When NaY(CO3)F2 (Pnma) is measured, the refractive index is 1.622 (at 589 nm, greatest principal value). According to hybrid DFT (HSE06), NaY(CO3)F2 in Pnma has an ε_inf of 2.37, an index of refraction of 1.54, a birefringence Δn of 0.168, a below-gap reflectance of 0.045 and an optical polarizability of 7.52 Å³ per formula unit.
According to DFT (r2SCAN), ScO2 in C2/m has an ε_inf of 4.47, an ionic dielectric constant ε_ion of 8.14, an index of refraction of 2.12, a birefringence Δn of 0.192, a below-gap reflectance of 0.128 and an optical polarizability of 4.05 Å³ per formula unit.
According to r2SCAN+U and HSE06, Ba2PdCrO6 in P-3m1 (remark: has imaginary modes) has an ε_inf of 4.84, an index of refraction of 2.20, a birefringence Δn of 0.624, a below-gap reflectance of 0.141, an optical polarizability of 19.0 Å³ per formula unit and a highest LO frequency of the IR-active modes of 666 cm-1.
At the r2SCAN and r2SCAN+rVV10 level, Ba2AuSb in Fm-3m shows an ε_inf of 15.3, an ionic dielectric constant ε_ion of 10.6, an index of refraction of 3.91, a birefringence Δn of 0.000, a below-gap reflectance of 0.352 and an optical polarizability of 27.2 Å³ per formula unit.
According to hybrid DFT (HSE06), Ba3GeO4 in Pmn21 has an ε_inf of 3.88, an index of refraction of 1.97, a birefringence Δn of 0.105, a below-gap reflectance of 0.107 and an optical polarizability of 19.1 Å³ per formula unit.
According to DFT (r2SCAN), GaPOS₃ in P1, no. 1 has an ε_inf of 4.41, an ionic dielectric constant ε_ion of 2.72, an index of refraction of 2.10, a birefringence Δn of 0.270, a below-gap reflectance of 0.126 and an optical polarizability of 16.1 Å³ per formula unit.
According to hybrid DFT (HSE06), NaSr₄B₃N₆ in Im3̄m, no. 229 has an ε_inf of 3.70, an index of refraction of 1.92, a birefringence Δn of 0.000, a below-gap reflectance of 0.100 and an optical polarizability of 24.2 Å³ per formula unit.
At the DFT (r2SCAN) level, KNaS₂O₇ in P1̄, no. 2 shows an ε_inf of 2.25, an ionic dielectric constant ε_ion of 3.79, an index of refraction of 1.50, a birefringence Δn of 0.048, a below-gap reflectance of 0.040 and an optical polarizability of 10.7 Å³ per formula unit.